Computed values

When LaMg2TaN4 (space group Pmn21) is calculated with DFT (r2SCAN) (remark: signs depend on the cell's orientation), the ionic Pockels tensor component r33^ion is 2.29 pm/V, the ionic Pockels tensor component r51^ion is -0.54 pm/V, the ionic Pockels tensor component r13^ion is -0.23 pm/V, the ionic Pockels tensor component r42^ion is -0.41 pm/V and the ionic Pockels tensor component r23^ion is 0.00 pm/V.
When Cu2ZnSiSeS3 (space group Cm) is calculated with DFT (r2SCAN) (remark: signs depend on the cell's orientation), the ionic Pockels tensor component r51^ion is -0.52 pm/V, the ionic Pockels tensor component r42^ion is 0.72 pm/V, the ionic Pockels tensor component r13^ion is -0.16 pm/V, the ionic Pockels tensor component r23^ion is 0.15 pm/V, the ionic Pockels tensor component r33^ion is 0.08 pm/V and the ionic Pockels tensor component r53^ion is -0.06 pm/V.
When LiZn(CO3)(OH) (space group Pmn21) is calculated with DFT (r2SCAN) (remark: signs depend on the cell's orientation), the ionic Pockels tensor component r33^ion is -1.95 pm/V, the ionic Pockels tensor component r51^ion is -2.02 pm/V, the ionic Pockels tensor component r42^ion is 0.71 pm/V, the ionic Pockels tensor component r13^ion is -0.32 pm/V and the ionic Pockels tensor component r23^ion is -0.70 pm/V.
When Rb2Ga2P2S9 (space group Pmn21) is calculated with r2SCAN and r2SCAN+rVV10 (remark: signs depend on the cell's orientation), the ionic Pockels tensor component r51^ion is 0.57 pm/V, the ionic Pockels tensor component r33^ion is 0.31 pm/V, the ionic Pockels tensor component r13^ion is 0.18 pm/V, the ionic Pockels tensor component r42^ion is -0.18 pm/V and the ionic Pockels tensor component r23^ion is 0.67 pm/V.
When BaSe3 (space group P-421m) is calculated with r2SCAN and r2SCAN+rVV10 (remark: signs depend on the cell's orientation), the ionic Pockels tensor component r63^ion is 0.50 pm/V and the ionic Pockels tensor component r41^ion is 0.22 pm/V.
When In2AlF9 (space group P321) is calculated with DFT (r2SCAN) (remark: signs depend on the cell's orientation), the ionic Pockels tensor component r41^ion is 0.27 pm/V and the ionic Pockels tensor component r11^ion is 0.08 pm/V.
We ran DFT (r2SCAN) on tetragonal spinel LiZnNbO4 (space group P4322) (remark: signs depend on the cell's orientation) and found that its ionic Pockels tensor component r41^ion is 0.46 pm/V.
We ran DFT (r2SCAN) on NH4LiBeF4 (space group Pna21) (remark: signs depend on the cell's orientation) and found that its ionic Pockels tensor component r42^ion is 1.56 pm/V, its ionic Pockels tensor component r23^ion is 0.75 pm/V, its ionic Pockels tensor component r13^ion is -0.58 pm/V, its ionic Pockels tensor component r33^ion is 0.01 pm/V and its ionic Pockels tensor component r51^ion is 0.00 pm/V.